Simulation summary

tetragonal Sr5BiNi2O10 (I4/mmm) by r2SCAN meta-GGA => calculated full band gap of the gapped spin channel 0.46 eV
tetragonal YCu2F8 (I422) by r2SCAN meta-GGA => calculated full band gap of the gapped spin channel 1.83 eV
triclinic EuCr2F12 (P-1) by r²SCAN+U+rVV10 => calculated full band gap of the gapped spin channel 3.04 eV
monoclinic Sr2CeI6 (C2/m) by r²SCAN+rVV10 => calculated full band gap of the gapped spin channel 3.83 eV
monoclinic RbNiTc2O8 (C2/m) by r²SCAN+U => calculated full band gap of the gapped spin channel 3.07 eV
Cs3NaPu2Br9 (P-3m1) by r²SCAN+rVV10 => calculated full band gap of the gapped spin channel 5.00 eV
monoclinic Ca3YPu2N6 (C2/m) by r2SCAN meta-GGA => calculated full band gap of the gapped spin channel 2.00 eV
orthorhombic CsNpSeF2 (Cmcm) by r²SCAN+rVV10 => calculated full band gap of the gapped spin channel 2.81 eV
tetragonal Ag3MnS4 (I-42m) by r2SCAN meta-GGA => calculated full band gap of the gapped spin channel 1.22 eV